## Y4NS3 (I4/mmm)
r2SCAN results
Drude plasma frequency: 5.17 eV
rms band velocity at the Fermi level: 7.66 ×10⁵ m/s
bulk resistivity × electron mean free path: 14.7 ×10⁻¹⁶ Ω m²
minimum plasma frequency: 3.92 eV
ωp,max: 5.69 eV
ρλ along the most favorable axis: 12.4 ×10⁻¹⁶ Ω m²

## monoclinic zirconium oxide, Mg dopant on a Zr site paired with a Ca dopant on a Zr site
PBE0 results
association energy (positive if bound) for Ca_Zr^-2 + Mg_Zr^-2 -> (Ca_Zr–Mg_Zr)^-4: -0.57 eV